We ran HSE06 hybrid DFT on Br6NaPbTl in P312 and found that its average electron effective mass is 0.69 m_e.
When PRbSe4Sn in P2_1/m is calculated with r²SCAN+rVV10, the NN P–Se separation is 2.20 Å, the NN Sn–Se separation is 2.89 Å and the NN Rb–Se separation is 3.43 Å.
We ran HSE06 + SOC on conduction electrons in AlPd2SbZr2 in I-42d and found that its Seebeck coefficient (1e+18 cm⁻³ doping, 300 K) is -512 uV/K, its Seebeck coefficient (1e+19 cm⁻³ doping, 300 K) is -321 uV/K, its Seebeck coefficient (1e+20 cm⁻³ doping, 300 K) is -159 uV/K and its Seebeck coefficient (1e+21 cm⁻³ doping, 300 K) is -40 uV/K.
When C9H13N4NdO9 in P-1 is calculated with r²SCAN+rVV10, the elastic modulus c24 is -8.6 GPa, the elastic modulus c25 is 1.3 GPa, the elastic modulus c26 is 16.5 GPa, the elastic modulus c34 is -15.9 GPa, the elastic modulus c35 is 13.5 GPa and the elastic modulus c36 is -1.9 GPa.
When BeMn3Ta2 in R-3m is calculated with r2SCAN meta-GGA, the mass density is 11.90 g/cm³, the mean nearest-neighbour (NN) spacing is 2.492 Å, the length of lattice vector a is 4.702 Å, the length of lattice vector c is 11.71 Å and the average distance from the Mn site to its 6 nearest neighbors is 2.360 Å.
We ran r²SCAN + SOC on hole carriers in BBiS4Sn in P2_1 and found that its maximum PF/τ at 300 K is 7.0 ×10¹⁰ W/(m K² s), its maximum PF/τ at 600 K is 14 ×10¹⁰ W/(m K² s) and its maximum PF/τ at 900 K is 21 ×10¹⁰ W/(m K² s).
When Ca3Se4Y in Cmmm is calculated with r²SCAN+rVV10, the number of electrons in occupied 4d states per Y atom is 2.1, the number of electrons in occupied 4p states per Se atom is 5.2 and the occupied Se 4p band center relative to the Fermi level is -4.60 eV.
We ran r²SCAN+rVV10 on a SnSe/In2Se3-tet van der Waals heterostructure and found that its interlayer binding energy is 16.4 meV Å⁻², its d_int is 3.38 Å and its interface dipole barrier is 0.0387 eV.
We ran r2SCAN meta-GGA on the Bi2MgO4(20-1) surface in C2/m (top layer Bi, then O) and found that its specific surface energy is 0.55 J/m².
We ran r2SCAN meta-GGA on CaO3Sn in R-3 (-2% strain applied along the [11-20] axis) and found that its lowest ω_opt(Γ) (< 0 if imaginary) is 157.7 1/cm.
When CdCuF6Na2 in P2_1/c is calculated with r²SCAN+U, the Bader partial charge averaged over Na sites is 0.91 e, the Bader partial charge averaged over Cu sites is 1.44 e, the Bader partial charge averaged over Cd sites is 1.49 e and the Bader partial charge averaged over F sites is -0.79 e.
When C8H8CdN6S2 in P2_1/c is calculated with HSE06 hybrid DFT, the theoretical band gap is 5.41 eV.
We ran PET-OMAD-S (machine-learned potential) on In4GaAs3Sb2 in R3m and found that its bulk modulus K is 47 GPa.
We ran GGA-PBEsol on HgTe2Zn in P-4m2 ((001) biaxial strain, ε = +3%) and found that its lowest ω_opt(Γ) (< 0 if imaginary) is 33.38 1/cm, its lattice thermal conductivity (κxx + κyy + κzz)/3 at 300 K is 2.455 W/m·K, its κ_lat ⊥ c at 300 K is 2.780 W/m·K, its lattice thermal conductivity parallel to c (300 K) is 1.806 W/m·K and its average lattice thermal conductivity of the isotopically pure crystal at 300 K is 2.476 W/m·K.
We ran r²SCANh on AgGaP2Se6 in P-31c (ε_biax = +1% in the (0001) plane, all other strains zero) and found that its theoretical band gap is 1.44 eV. In the lab, unstrained AgGaP2Se6 (β, trigonal) shows a band gap of 1.91 eV.
When NaCrSe2 in R-3m (at 600 K) is calculated with r2SCAN meta-GGA, the upper cut-off frequency enclosing 50% of the integrated spectral thermal conductivity κ(ω) for 100 nm grains is 91 1/cm and the upper cut-off frequency enclosing 90% of the integrated spectral thermal conductivity κ(ω) for 100 nm grains is 156 1/cm.
We ran r2SCAN meta-GGA on the point defect v_O⁰ in α-Bi2O3 in P2_1/c (4e site (0.23, 0.53, 0.99), under O-rich conditions) and found that its unrelaxed formation energy E_f is 3.64 eV and its change in net magnetisation is 0.0 μ_B.
When Cu3Ge4MnSr2 in P-4m2 is calculated with r2SCAN meta-GGA, the ρλ along the worst axis is 248 ×10⁻¹⁶ Ω m².
We ran HSE06 + SOC on As4Ni2Pd2Ti2Zr in Pm and found that its electrical conductivity per relaxation time σ/τ of the undoped material at 300 K is 17 ×10¹⁸ per Ω m s, its electrical conductivity per relaxation time σ/τ of the undoped material at 600 K is 20 ×10¹⁸ per Ω m s and its electrical conductivity per relaxation time σ/τ of the undoped material at 900 K is 24 ×10¹⁸ per Ω m s.
We ran r2SCAN meta-GGA on PbBAsO5 in P31 and found that its root-mean-square displacement of Pb along one axis at 0 K is 0.037 Å, its root-mean-square displacement of B along one axis at 0 K is 0.052 Å, its root-mean-square displacement of As along one axis at 0 K is 0.036 Å and its root-mean-square displacement of O along one axis at 0 K is 0.063 Å.
When the point defect F_Se in Pd3Se8Ta2 in Pbam (site multiplicity 4, Wyckoff letter h, frac. coords 0.07 0.38 0.5) is calculated with r²SCAN with HSE06 band edges, the unpaired electron count at charge +1 is 0.00, the unpaired electron count at charge 0 is 1 and the unpaired electron count at charge -1 is 0.00.
When Am2CeP3 in Immm is calculated with r²SCAN+rVV10, the NN Ce–P separation is 2.87 Å and the NN Am–P separation is 2.89 Å.
We ran r2SCAN meta-GGA on HfMnSb2 in P-3m1 and found that its bulk modulus K is 68 GPa.
When the In0.75Al0.25P/Al0.375Ga0.625As heterojunction (substrate: GaAs(001)) is calculated with HSE06 + SOC, the conduction band offset (Al0.375Ga0.625As relative to In0.75Al0.25P) is 0.124 eV, the valence band offset (In0.75Al0.25P relative to Al0.375Ga0.625As) is -0.314 eV, the theoretical energy gap of In0.75Al0.25P is 2.002 eV and the theoretical energy gap of Al0.375Ga0.625As is 1.812 eV.